Calculated properties

Cd0.371Zn0.629Te (space group F-43m), random alloy by HSE → computed band gap including spin-orbit coupling 1.70 eV, computed bowing parameter b of the energy gap 0.30 eV
Ca₂ZnCd₃Ga₂Al₂ (space group C2, No. 5) by r²SCAN → unit cell dimension a 6.054 angstrom, lattice parameter b 11.70 angstrom, unit cell dimension c 6.056 angstrom, D_calc 5.236 g/cm3, mean nearest-neighbour (NN) spacing 2.719 angstrom, conventional unit cell angle β 90.51 deg
Nb2NiRuSn2 (space group I-42d), N on Sn's site, in the growth that favours it most by r²SCAN with HSE06 band edges (remark: further charges may be stable) → formation energy (EF = Eg/2) 5.93 eV
PbMn(PO₄)₂ (space group C2/m, No. 12) by r²SCAN+U → conduction-band effective mass 5.10 mₑ
palladium bromide (space group Pnnm, No. 58), temperature: 300 by r²SCAN+rVV10 → phonon thermal conductivity along the c axis at 300 K from r2SCAN Boltzmann transport calculations 6.85 W/m·K
cadmium selenate (space group Pmn2₁, No. 31) by r²SCAN → shear modulus 24.8 GPa, elastic modulus (E) 65.1 GPa, Poisson's ratio σ 0.31, D_calc 5.23 g/cm3, bulk modulus (K) 54.4 GPa, universal elastic anisotropy index 0.54
KTl₂Pb₂Br₇ (space group Imm2, No. 44) by r²SCAN+rVV10 → energy above the hull (EAH) 94 meV/atom, cohesive energy per atom 2.95 eV atom⁻¹, D_calc 5.18 g/cm3, formation energy per atom including spin-orbit coupling -1.025 eV atom⁻¹
K₂CeAs₂O₆ (space group P-3m1, No. 164) by r²SCAN → energy above the hull (EAH) 34 meV/atom, cohesive energy per atom 4.78 eV atom⁻¹, D_calc 3.64 g/cm3
rutile tin dioxide (space group P4₂/mnm, No. 136) by HSE12s → computed minimum direct energy gap 3.349 eV; vs expt.: band gap 3.7 eV (rutile)
magnesium indium sulfide (space group Fd-3m, No. 227), electrons in the conduction band by r²SCAN with spin–orbit coupling → (PF/τ)_max (300 K) 8.1 ×10¹⁰ W/(m K² s), (PF/τ)_max (600 K) 23 ×10¹⁰ W/(m K² s), (PF/τ)_max (900 K) 42 ×10¹⁰ W/(m K² s)
ScCoTiSi2 (space group C2/m), +1% biaxial strain in the (100) plane by GGA-PBEsol → cell volume per atom 14.7 A^3/atom
Pd7InP2Te2 (space group I4/mmm) by r²SCAN → unscreened Drude plasma energy 4.82 eV, smallest eigenvalue of the unscreened plasma frequency tensor 1.76 eV, energy of the lowest plasmon mode 15.39 eV, −Re(ε)/Im(ε) at a wavelength of 633 nm 0.58, total solar absorptance of an opaque surface 32 %, visible light transmittance of a 10 nm film 21 %
NbRhSb (space group Pnma), (011) surface by r²SCAN → surface energy per unit area 1.23 J m-2
Pd₃Cu₄ (space group R-3, No. 148) by GAM (remark: doubtful) → DOS within ~0.4 eV of EF 0.404 states/eV per atom
nickel monoaluminide (space group P-3m1, No. 164) by GGA-PBEsol → unit cell dimension a 2.672 angstrom, unit cell dimension c 12.37 angstrom
CaZnO₂ (space group Cmcm, No. 63) by HSE → formation enthalpy -2.21 eV atom⁻¹
K2ZrGe2O7 (space group C2/c), N on O's site, site 4e at 0 0.14 0.25 by DD-RSH-CAM (remark: further charges may be stable) → (3+/0) CTL above the VBM 2.94 eV, (3+/0) CTL below the CBM 5.02 eV, (0/-) CTL above the VBM 4.03 eV, (0/-) CTL below the CBM 3.92 eV
Cs₂CaMgSb₂ (space group P-4m2, No. 115) by r²SCAN+rVV10 shifted to the HSE06 gap → static index of refraction (electronic only) 2.59, ion-clamped dielectric constant 6.72, refractive index at a wavelength of 589 nm 3.08, birefringence Δn at long wavelengths 0.041, birefringence at a wavelength of 589 nm 0.084, direct absorption edge (α = 1 μm⁻¹) 2.08 eV
Ag₂HgSnS₄ (space group I-42m, No. 121) by r²SCAN+rVV10 → energy above the hull (EAH) 21 meV/atom, cohesive energy per atom 3.15 eV atom⁻¹, D_calc 5.66 g/cm3, formation energy per atom including spin-orbit coupling -0.289 eV atom⁻¹; vs expt.: Ag2HgSnS4 (orthorhombic): density 5.774 g/cm³ (calculated from lattice parameters, X-ray)
Ba₅P₂O₂ (space group Ima2, No. 46), electrons in the conduction band by r²SCAN with spin–orbit coupling → Seebeck coefficient S at T = 600 K and doping concentration 1e+18 cm⁻³ -498 μV K⁻¹, Seebeck coefficient S at T = 600 K and doping concentration 1e+19 cm⁻³ -305 μV K⁻¹, Seebeck coefficient S at T = 600 K and doping concentration 1e+20 cm⁻³ -150 μV K⁻¹, Seebeck coefficient S at T = 600 K and doping concentration 1e+21 cm⁻³ -69 μV K⁻¹
Ni₂MnS₆ (space group C2/m, No. 12) by HSE → computed monolayer energy gap 0.88 eV
Ba2Ir4Sn3Sb (space group P-4m2) by r²SCAN → shear modulus 35.1 GPa, elastic modulus (E) 95.0 GPa, Poisson's ratio σ 0.35, D_calc 10.9 g/cm3, bulk modulus (K) 108 GPa, universal elastic anisotropy index 0.17
MgCN2 (space group R-3m) by r²SCAN shifted to the HSE06 gap → ordinary refractive index at 589 nm 1.62, real part of the refractive index for E ∥ c at 589 nm 2.36
La3Te4Br (space group Pnma) by r²SCAN+rVV10 → conduction-band effective mass 0.48 mₑ
β-Si3N4 (space group P63/m), B on Si's site next to a vacancy of N by r²SCAN → Eb ((B_{Si}–V_{N}) (q = +2) from B_{Si} (q = -1) + V_{N} (q = +3), energy released on pairing) 4.03 eV, Eb ((B_{Si}–V_{N}) (q = 0) from B_{Si} (q = -1) + V_{N} (q = +1), energy released on pairing) 2.80 eV
BaGeO₃(001)/TiO₂(100) [P4₂/mnm] heterostructure by r²SCAN+rVV10 with HSE06 band edges → valence band offset of the film with respect to the substrate -1.53 eV, conduction band offset of the film with respect to the substrate 0.598 eV
Li2PtF6 (space group P42/mnm) by r²SCAN shifted to the HSE06 gap → static index of refraction (electronic only) 1.64, ion-clamped dielectric constant 2.68, refractive index at a wavelength of 589 nm 1.66, birefringence Δn at long wavelengths 0.062, birefringence at a wavelength of 589 nm 0.066, Abbe number 46; vs expt.: refractive index 1.61 (single crystal, middle principal value)
ordered K₀.₅Li₀.₅I (space group Cmcm, No. 63) by r²SCAN+rVV10 → energy above the hull (EAH) 13 meV/atom, cohesive energy per atom 2.88 eV atom⁻¹, D_calc 3.41 g/cm3, formation energy per atom including spin-orbit coupling -1.502 eV atom⁻¹
PbPtTeO6 (space group P-31c) by r²SCAN → dNN(Te–O) 1.95 angstrom, dNN(Pt–O) 2.02 angstrom, dNN(Pb–O) 2.54 angstrom
Hg2(H4TeO6)(H6TeO6)·2H2O (space group P-1), holes by HSE06 with spin–orbit coupling → Seebeck coefficient S at T = 600 K and doping concentration 1e+18 cm⁻³ 728 μV K⁻¹, Seebeck coefficient S at T = 600 K and doping concentration 1e+19 cm⁻³ 530 μV K⁻¹, Seebeck coefficient S at T = 600 K and doping concentration 1e+20 cm⁻³ 332 μV K⁻¹, Seebeck coefficient S at T = 600 K and doping concentration 1e+21 cm⁻³ 133 μV K⁻¹
Cu₂ZnSiS₂Se₂ (space group Fmm2, No. 42) by LDA → hole conductivity effective mass (directional harmonic mean) 0.327 mₑ, G_VRH 36.20 GPa, polycrystalline Young's modulus (Hill) 95.59 GPa, Poisson's ratio νH in the Hill approximation 0.320, longitudinal wave speed cL in a polycrystal 5.275 km s⁻¹
interface between Y₃Si₅ and InAs(100) by r²SCAN → areal energy density of the interface 0.52 J m-2